First-principles data

BLYP run on inverse Heusler Fe2CoSi finished: magnetic moment per formula unit = 4.98 μB
DFT-r2SCAN run on MgFeRhS4 (space group Imma, no. 74) finished: magnetic moment per formula unit = 0.00 μB
DFT-HSE06 run on wurtzite BP (space group P63mc) finished: magnetic moment per formula unit = 0.00 μB
DFT-r2SCAN run on ZrNbMn3Al (space group P63mc) finished: magnetic moment per formula unit = 0.00 μB
r²SCAN+rVV10 run on MoInO4 (space group Cmmm) finished: magnetic moment per formula unit = 1.00 μB
DFT-HSE06 run on Sb2O5 (space group P21/c) finished: magnetic moment per formula unit = 0.00 μB
DFT-r2SCAN run on thorium monotelluride (space group P-6m2, no. 187) finished: magnetic moment per formula unit = 0.00 μB
DFT-HSE06 run on Mg2TaN3 (space group Cmc21) finished: magnetic moment per formula unit = 0.00 μB